Calculated properties

C2/c Ta2O5(110) on an I-42d AgGaSe2(101) substrate by r²SCAN+rVV10 with HSE06 band edges → valence band step from AgGaSe2 to Ta2O5 -2.60 eV, conduction band step from AgGaSe2 to Ta2O5 0.70 eV
rhombohedral YO (No. 166) by DFT (r2SCAN) → R at λ = 450 nm 45 %, R at λ = 550 nm 45 %, R at λ = 633 nm 39 %, R at λ = 650 nm 38 %
monoclinic Ag6Te2Se (No. 12), CB electrons by HSE06+SOC → maximum power factor per unit relaxation time (PF/τ) at 300 K 2.4 ×10¹⁰ W/(m K² s), maximum power factor per unit relaxation time (PF/τ) at 600 K 3.4 ×10¹⁰ W/(m K² s), maximum power factor per unit relaxation time (PF/τ) at 900 K 11 ×10¹⁰ W/(m K² s)
orthorhombic Sc3RhGaAl2Ge2 (No. 38) by DFT (r2SCAN) → λe-ph 0.29, relative contribution of the three lowest phonon branches to λ 16 %, critical temperature for superconductivity 0.00 K, anisotropic Tc 0.00 K, phonon-enhanced Sommerfeld coefficient 7.9 mJ/(K² mol of formula units), Fermi-level density of states g(EF) summed over spin 0.29 per eV per atom